First-principles data

[MACE-MPA-0+D3(BJ) (machine-learned potential)] W4S5Se3 (space group Cm): conventional cell volume = 453.8 Å³, number of formula units Z = 2
[DFT (PBE)] Na4Cd2CS2 (space group P4/mmm): conventional cell volume = 191.8 Å³, number of formula units Z = 1, volume per atom = 21.31 Å³
[PET-OMAD-S (machine-learned potential)] Ca2MgNi4Al3 (space group P-4m2): volume of the conventional unit cell (Z = 1) = 169.3 Å³
[DFT (r2SCAN)] Zr6NiBi2 (space group P-62m): unit-cell volume (9 atoms) = 199.4 Å³
[DFT (PBEsol)] CdMoF6 (space group R-3): unit cell volume (hexagonal axes) = 369.6 Å³, number of atoms in the cell = 24
[r2SCAN+rVV10] Cu5AgP2 (space group P31m): volume of the conventional unit cell = 313.2 Å³, number of atoms in the cell = 24, volume per atom = 13.05 Å³
[DFT-LDA] ZrTa (space group R-3m): volume of the unit cell (hexagonal axes) = 116.1 Å³, number of formula units Z = 3
[r2SCAN+rVV10] GaCrMoTe4 (space group R3m): unit cell volume (hexagonal axes) = 4914 Å³, number of formula units Z = 27, volume per atom = 26.00 Å³
[r2SCAN+D3(BJ)] CdHgSeTe (space group Pmm2): unit cell volume = 126.6 Å³, number of formula units Z = 1
[MACE-MPA-0 (machine-learned potential)] La2Fe4AsPN2 (space group Amm2): unit cell volume (Z = 2) = 280.2 Å³
[DFT (r2SCAN)] LaCuSi (space group P-6m2): cell volume V (3 atoms) = 64.27 Å³, volume per atom = 21.42 Å³
[PET-MAD-S 1.6 (machine-learned potential)] HfZr5N6 (space group P-6m2): volume of the unit cell (12 atoms) = 143.3 Å³
[r2SCAN+rVV10] orthorhombic cobalt ditelluride: conventional cell volume = 132.0 Å³, number of formula units Z = 2
[PET-OMat-S (machine-learned potential)] Ni8Sn (space group I4/mmm): cell volume V = 210.7 Å³, number of formula units Z = 2
[r2SCAN+D3(BJ)] TiZrSnS6 (space group Cm): volume of the unit cell = 394.1 Å³, number of atoms in the cell = 18, volume per atom = 21.90 Å³
[DFT (r2SCAN)] SrRhP (space group P213): conventional cell volume = 254.0 Å³, number of formula units Z = 4, volume per atom = 21.17 Å³